Computed values

r²SCAN+rVV10 gives a F-43m CdS(100)/P4/nmm SrTiN2(001) stack an interface separation energy of 0.870 J m-2, a minimum interfacial distance of 2.19 Å and an interfacial dipole energy of 1.81 eV.
r²SCAN+rVV10 gives a R-3m LaCuO2(01-12)/P-3m1 BaMg2P2(0001) stack an interface separation energy of 1.11 J m-2, a minimum interfacial distance of 1.96 Å and an interfacial dipole energy of -0.57 eV.
r²SCAN+rVV10 predicts that a P63/mmc RhTe(10-11)/P-6m2 InSe(0001) stack (remark: this method failed a lab check: work of separation) has an interface separation energy of 0.31 J m-2.
r²SCAN+rVV10 predicts that a P42/mnm SnO2(100)/P4/mbm KAlF4(001) stack has an interface separation energy of 0.168 J m-2, a minimum interfacial distance of 2.94 Å and an interfacial dipole energy of 0.0584 eV.